Within rev-vdW-DF2, rock-salt TlBr (space group Fm-3m) is found to have a calculated density of 6.42 g cm⁻³ and an energy above the lowest-energy combination of other phases of -167 meV per atom. As measured, TlBr (Pm-3m) has a density of 7.57 g/cm³ (single crystal, 293 K).